Computed values

Task: estimate the DFT-HSE06 result for Hf₂O₅Zn (space group #63).
Answer: static permittivity 21.3

Q: What does DFT-r2SCAN give for AgMgNaS₄Sn (space group #82) (+0.8% uniaxial strain along [001])?
A: The static permittivity is 7.2.

Q: What does DFT-PBEsol give for Br₂ClF₄IRb₄ (space group #38)?
A: The static permittivity is 8.6.

Task: estimate the r²SCAN+rVV10 and HSE06 result for K₆MnTe₄ (space group #186).
Answer: static permittivity 6.7

Q: What does DFT-r2SCAN give for Al₂InN₆Sc₂Y (space group #8) (+3% shear strain between [001] and [010])?
A: The static permittivity is 43.3.

Q: What does DFT-r2SCAN give for Li2CuSb (space group F-43m)?
A: The static permittivity is 22.1.

Task: estimate the DFT-r2SCAN result for BaBiFO₂ (space group #11).
Answer: static permittivity 11.3

Task: estimate the DFT-r2SCAN result for Ba3BrCl5 (space group Amm2).
Answer: static permittivity 11.5

Q: What does DFT-r2SCAN give for Sr2AlO3F (space group P4/nmm)?
A: The static permittivity is 11.6.

Q: What does r²SCAN and HSE06 give for BaCuFO₄P (space group #19)?
A: The static permittivity is 10.4.

Task: estimate the DFT-r2SCAN result for RbCrO₃Cl (rubidium chlorochromate) (space group #14).
Answer: static permittivity 5.2

Task: estimate the DFT-r2SCAN result for BaO₆PdTe (space group #149).
Answer: static permittivity 10.2

Task: estimate the DFT-r2SCAN result for Hf₇O₁₆Ti (space group #1).
Answer: static permittivity 26.1

Q: What does DFT-r2SCAN give for Sr4(CN2)N2 (space group Pnma)?
A: The static permittivity is 18.6.

Q: What does r²SCAN+U and HSE06 give for FeMg₁₄O₁₆Zn (space group #47)?
A: The static permittivity is 10.7.

Task: estimate the r²SCANh result for tri-α-PbO2-type zinc tantalate.
Answer: static permittivity 38.5
Experimentally, it has a static permittivity of 38 (ceramic, at microwave frequency).

Task: estimate the DFT-r2SCAN result for F₈In₂Mg (space group #12).
Answer: static permittivity 6.8

Q: What does DFT-r2SCAN give for B-V2O5 (space group C2/c) (+3% biaxial strain in the (010) plane)?
A: The static permittivity is 133.6.
Measurements on unstrained V2O5 (Pmmn) find a static permittivity of 13.84.

Q: What does DFT-r2SCAN give for La₂N₇P₃ (space group #15)?
A: The static permittivity is 14.5.

Task: estimate the DFT-r2SCAN result for Nd3Si6N11 (space group P4bm).
Answer: static permittivity 13.0

Q: What does DFT-r2SCAN give for SrHfO3 (space group R-3c)?
A: The static permittivity is 49.9.
Experimentally, SrHfO3 (Pnma) has a static permittivity of 31 (ceramic, at 1 MHz).

Q: What does r²SCAN and HSE06 give for scottyite (BaCu₂O₇Si₂)?
A: The static permittivity is 8.6.

Task: estimate the r²SCAN+U and HSE06 result for MgFeP2O7 (space group P-1).
Answer: static permittivity 7.1

Task: estimate the r²SCAN+U and HSE06 result for SrMn2F6 (space group P-31m).
Answer: static permittivity 7.4